Calculated properties

Sr<sub>4</sub>PBiS [I4mm]
functional: HSE06
mass per unit volume: 4.183 g/cc
mean NN distance: 2.930 Å
cell length a: 5.427 Å
lattice parameter c: 16.79 Å
mean distance d<sub>avg</sub> of the 5 nearest atoms from the S site: 2.778 Å

Ir<sub>6</sub>V<sub>7</sub> [R-3m]
functional: r²SCAN
mass per unit volume: 13.3 g/cc

Ba12Lu5Bi9O42 [C2/m]
functional: r2SCANh
mass per unit volume: 7.92 g/cc
energy above the lowest-energy combination of other phases: 47 meV per atom

pyrochlore bismuth iridate
functional: SCAN
mass per unit volume: 11.05 g/cc
density of states at the Fermi level: 0.36 per eV per atom

As–Se glass (31 at.% As and 69 at.% Se)
functional: a learned potential
ρ<sub>mass</sub>: 4.229 g/cc
atomic number density: 32.772 atoms/nm³
⟨CN⟩: 2.312

HfAlTiO<sub>x</sub> glass (Hf:Al:Ti = 57:26:17)
functional: r2SCAN+rVV10
remark: a learned potential made the glass
mass density ρ<sub>m</sub>: 7.391 g/cc
modulus of elasticity: 154.549 GPa
average cation coordination number: 5.876
mean bond length: 2.024 Å
formation energy per atom: -3.532 eV/atom

orthorhombic SRO
functional: r²SCAN
mass per unit volume: 6.48 g/cc
measured: density = 6.484 g/cm³ (orthorhombic)

GaYCaGeO<sub>6</sub> [P2<sub>1</sub>]
functional: r2SCAN+rVV10
mass per unit volume: 5.74 g/cc
energy above the lowest-energy combination of other phases: 40 meV per atom
energy of cohesion: 5.90 eV/atom

TaZrTiSe<sub>6</sub> [P3m1]
functional: r2SCAN+rVV10
mass per unit volume: 6.322 g/cc
mean NN distance: 2.612 Å
cell length a: 3.609 Å
lattice parameter c: 18.48 Å
mean distance d<sub>avg</sub> of the 6 nearest atoms from the Zr site: 2.657 Å

wurtzite-stannite ZnAg<sub>2</sub>SiS<sub>4</sub>
functional: r²SCAN
mass per unit volume: 4.37 g/cc
energy above the lowest-energy combination of other phases: 14 meV per atom
energy of cohesion: 3.55 eV/atom
measured: ZnAg2SiS4 (monoclinic, Pc): density = 4.366 g/cm³ (calculated from X-ray cell)

Ru<sub>4</sub>Bi<sub>3</sub>YO<sub>14</sub> [R-3m]
functional: r²SCAN
mass per unit volume: 8.20 g/cc
energy above the lowest-energy combination of other phases: 8 meV per atom
energy of cohesion: 4.98 eV/atom
density of states at the Fermi level: 0.26 per eV per atom

Cs2K2Sr2Ti3Ta2O14F2 [Fmm2]
functional: r2SCAN+rVV10
mass per unit volume: 5.79 g/cc
energy of cohesion: 6.18 eV/atom

non-crystalline W–Ni (66 at.% W and 34 at.% Ni)
functional: r²SCAN
remark: a learned potential made the glass
mass density ρ<sub>m</sub>: 16.394 g/cc
CN_avg: 12.453
mean bond length: 2.739 Å
formation energy per atom: 0.280 eV/atom

AlRe<sub>3</sub>WTa<sub>7</sub>Ti<sub>4</sub> [Fm-3m]
functional: PBEsol
mass per unit volume: 14.24 g/cc
energy above the lowest-energy combination of other phases: 139 meV per atom
density of states at the Fermi level: 1.31 per eV per atom

Na3SrTa4O12 [Im-3]
functional: r²SCAN
mass per unit volume: 7.37 g/cc
energy above the lowest-energy combination of other phases: -9 meV per atom
energy of cohesion: 6.53 eV/atom
density of states at the Fermi level: 0.15 per eV per atom

AuGe<sub>5</sub>Se<sub>4</sub> [I4/mmm]
functional: r²SCAN
mass per unit volume: 6.83 g/cc

PtNiSr<sub>2</sub>O<sub>6</sub> [Cm]
functional: r2SCAN+U
mass per unit volume: 7.13 g/cc

Re<sub>4</sub>CN [P-6m2]
functional: r²SCAN
mass per unit volume: 18.60 g/cc
energy above the lowest-energy combination of other phases: 15 meV per atom
energy of cohesion: 7.17 eV/atom
density of states at the Fermi level: 0.27 per eV per atom

AuCaGe<sub>2</sub> [Cmcm]
functional: r²SCAN
mass per unit volume: 7.414 g/cc
mean NN distance: 2.706 Å
cell length a: 4.425 Å
lattice parameter b: 18.97 Å
lattice parameter c: 4.080 Å
mean distance d<sub>avg</sub> of the 14 nearest atoms from the Ca site: 3.357 Å

BiY<sub>2</sub> [P4/nmm]
functional: r2SCAN+rVV10
mass per unit volume: 7.29 g/cc
energy above the lowest-energy combination of other phases: 1 meV per atom
energy of cohesion: 4.53 eV/atom
density of states at the Fermi level: 0.61 per eV per atom

MnTa<sub>8</sub> [I4/mmm]
functional: r²SCAN
mass per unit volume: 16.14 g/cc
energy above the lowest-energy combination of other phases: 63 meV per atom
energy of cohesion: 7.35 eV/atom
density of states at the Fermi level: 0.98 per eV per atom

RuLuSr<sub>2</sub>O<sub>6</sub> [P2<sub>1</sub>/c]
functional: HSE06
mass per unit volume: 6.84 g/cc

BaSr2Te2S [C2/c]
functional: HSE06
mass per unit volume: 4.588 g/cc
mean NN distance: 3.204 Å
cell length a: 8.125 Å
lattice parameter b: 14.07 Å
lattice parameter c: 8.118 Å
conventional unit cell angle β: 110.6 deg

GeC<sub>2</sub>N<sub>4</sub> [Pn-3m]
functional: HSE06
mass per unit volume: 1.582 g/cc
mean NN distance: 1.280 Å
cell length a: 6.844 Å

Cr<sub>2</sub>Lu<sub>2</sub>C<sub>3</sub> [C2/m]
functional: r²SCAN
mass per unit volume: 9.15 g/cc

amorphous Si59Y41 oxynitride with 23% N
functional: a learned potential
ρ<sub>mass</sub>: 3.760 g/cc
atomic number density: 75.757 atoms/nm³
average cation coordination number: 5.071

Au<sub>2</sub>YO<sub>4</sub> [C2/c]
functional: r²SCAN
mass per unit volume: 10.08 g/cc
energy of cohesion: 4.67 eV/atom

Lu<sub>4</sub>O<sub>5</sub> [C2/m]
functional: r²SCAN
mass per unit volume: 9.86 g/cc
energy above the lowest-energy combination of other phases: 99 meV per atom
energy of cohesion: 6.98 eV/atom

ordered Cs<sub>0.5</sub>Rb<sub>0.5</sub>O [Aem2], C2 order with 50% unlike pairs
functional: HSE06
mass per unit volume: 4.238 g/cc
mean NN distance: 2.194 Å

RbGeB<sub>3</sub>O<sub>7</sub> [Pna2<sub>1</sub>]
functional: r²SCAN
mass per unit volume: 3.23 g/cc
energy above the lowest-energy combination of other phases: -2 meV per atom
energy of cohesion: 5.99 eV/atom

BaTi6O12 [I4/m]
functional: r2SCAN+U
mass per unit volume: 4.44 g/cc
energy above the lowest-energy combination of other phases: 0 meV per atom

Rb<sub>5</sub>KAsBi [P3m1]
functional: HSE06
mass per unit volume: 3.306 g/cc
mean NN distance: 3.586 Å
cell length a: 6.292 Å
lattice parameter c: 10.99 Å
average bond length from K to its 3 closest atoms: 3.742 Å
average bond length from Rb to its 3 closest atoms: 3.745 Å